{"compound": "monoclinic Sc2Se2S", "space_group": "C2/m", "system": "point defect Se_i, in the growth that favours it most", "method": "r2SCAN with HSE06 band edges", "formation energy (charge +2, Fermi level at VBM) [eV]": 1.44, "formation energy (charge +1, Fermi level at VBM) [eV]": 1.52, "formation energy (charge 0, Fermi level at VBM) [eV]": 1.64}